First-principles data

compound; symmetry; system; theory; result
orthorhombic Ti2AuN; Cmcm, #63; -; r2SCAN; "absorption of a small sphere in water (400 to 700 nm) 16 μm²/μm³; absorption of a small sphere in water (700 to 1350 nm) 4.7 μm²/μm³"
HfSnSe4; C2/m; at 300 K; r2SCAN+rVV10; "lattice thermal conductivity 2.9 W/(m K); isotopically pure lattice thermal conductivity 2.9 W/(m K); lattice thermal conductivity in 100 nm grains 1.8 W/(m K); lattice thermal diffusivity 1.9 mm²/s; isochoric heat capacity 1.51 MJ/(m³ K); heat capacity weighted anharmonic linewidth percent of frequency 4.2"